Computed values

SrB2O4 in C2 was studied in PBEsol, harmonic, where its ZPE (PBEsol) equals 104.3 meV atom⁻¹ and its PBEsol vibrational entropy S_vib at 298 K equals 119.0 J/(mol K).